CaTl2Br4 (C2/m) | DFT (r2SCAN) | unit cell volume 485.5 Å³ | number of formula units Z 2 | volume per atom 34.68 Å³
cubic NaSrAs (sodium strontium arsenide) (F$\bar{4}$3m) | PET-OMat-S+D3(BJ) (machine-learned potential) | cell volume V 362.0 Å³ | number of atoms in the cell 12